{"compound": "rhombohedral FeLi6O6", "space_group": "R-3", "method": "r2SCAN+U", "distance to the convex hull [meV atom⁻¹]": 64, "DOS(E_F) [per eV per atom]": 0.29, "γ_bare [mJ/(mol K²)]": 9.0, "crystallographic density D_x [g/cm3]": 2.82}
{"compound": "Tl2PuTeSe4", "space_group": "P2/m", "method": "r2SCAN+rVV10", "distance to the convex hull [meV atom⁻¹]": 98, "atomization energy per atom [eV atom⁻¹]": 3.43, "DOS(E_F) [per eV per atom]": 0.35, "γ_bare [mJ/(mol K²)]": 6.64, "crystallographic density D_x [g/cm3]": 7.34, "ΔH_f (incl. SOC) [eV atom⁻¹]": -0.692}
{"compound": "tetragonal In6AgBa", "space_group": "P4/mmm", "method": "DFT-r2SCAN", "distance to the convex hull [meV atom⁻¹]": 0.0, "atomization energy per atom [eV atom⁻¹]": 2.76, "DOS(E_F) [per eV per atom]": 0.26, "γ_bare [mJ/(mol K²)]": 4.96, "crystallographic density D_x [g/cm3]": 6.98}
{"compound": "D024 Pd3Zr", "space_group": "P6_3/mmc", "method": "DFT-r2SCAN", "distance to the convex hull [meV atom⁻¹]": 0.0, "atomization energy per atom [eV atom⁻¹]": 5.34, "DOS(E_F) [per eV per atom]": 0.19, "γ_bare [mJ/(mol K²)]": 1.84, "crystallographic density D_x [g/cm3]": 10.65}